Computed values

tetragonal Ti8Ni intermetallic in I4/mmm by r²SCAN+rVV10 → energy of formation 0.01 eV per atom
alpha-B2EuO4 by r2SCAN → bulk over shear modulus 2.03, longitudinal sound speed 5.26 km/s, transverse sound speed 2.87 km/s, mean sound speed 3.20 km/s, Debye temperature 413 K, minimum lattice thermal conductivity 1.2 W/(m K)
DyNi3Al9 in R32 by r2SCAN → electrons outside the atoms per formula unit 0.53
orthorhombic Hf3Ga5 intermetallic in Pmmm by WC → density of states within about 0.2 eV of the Fermi level 0.478 states/eV per atom